Crystal, Space group, Case, Functional, Remark, Result
AuSb, "Cmcm, orthorhombic", -, PET-OMAD-S (machine-learned potential), doubtful: it relaxed to a cell whose proportions differ from the given one's by over 8%, minimum optical phonon frequency ω_min at the Γ point (imaginary modes negative) 65.55 1/cm
GaAlSb2, P-4m2, interstitial P, "the study of a defect (r2SCAN+rVV10, against HSE06's band edges)", -, E_f(defect) at EF = (EV + EC)/2 for the most favorable chemical potentials 3.14 eV; interstitial E_f at EF = Eg/2 (elemental chemical potential) 2.16 eV
BaCaLa2Rh, "P4/mmm, tetragonal", -, PET-OMAD-S (machine-learned potential), -, incompressibility 31 GPa
Y2IrPdAl4, Amm2, -, r2SCAN meta-GGA, -, absorptive part of the interband relative permittivity at 3 eV 12; absorptive part of the interband relative permittivity at 5 eV 8.2
SrAg2SnS3Se, "P1, triclinic", uniaxial strain ε = +1.5% along [010], r2SCAN meta-GGA, -, "E(ε) − E(0) 0.493 meV per atom; uniaxial stress (+ tensile, − compressive) 0.459 GPa"
Ca2LaInN, "P4/mmm, tetragonal", -, r2SCAN+rVV10, -, real part of the relative permittivity at 633 nm 7.8; imaginary part of the dielectric constant at a wavelength of 633 nm 8.6
Ta2NbW, "P4/mmm, tetragonal", -, r2SCAN meta-GGA, -, abs(CQ) for Nb 2.15 MHz; highest pure quadrupole resonance frequency of niobium 0.358 MHz; main component Vzz of the EFG tensor at W 1.32 ×10²¹ V/m²; asymmetry parameter η of the W EFG tensor 0.00
AgGaOS, "P21/c, monoclinic", -, WC, doubtful: it includes the strain energy of another functional's geometry, ΔEf -0.93 eV per atom
SrH12O6Cl2, "P321, trigonal", "point defect Br_Cl, 1/4 substitution", DFT (PBEsol), -, energy of substitution 0.36 eV
ScMgPdAg, "F-43m, cubic", -, r2SCAN meta-GGA, -, density of states at the Fermi energy 0.61 per eV per atom
ordered W0.8Mo0.2GeSi, "Cm, monoclinic", "point defect V_Si^{×} (site 3 of 5), 30-atom simulation cell", HSE06 hybrid DFT, -, average DOS within approximately ±0.4 eV of the Fermi level 0.285 states/eV per atom
Cr2FeNi9, P4/mmm, -, r2SCAN meta-GGA, -, "plasma frequency ωp 3.60 eV; vF,rms 2.38 ×10⁵ m/s; resistivity–mean free path product (ρλ) 10.8 ×10⁻¹⁶ Ω m²; lowest Drude plasma frequency 2.98 eV; highest plasma frequency ωp in any direction 3.87 eV; product of bulk resistivity and mean free path (ρ0λ) along the optimal axis 9.44 ×10⁻¹⁶ Ω m²"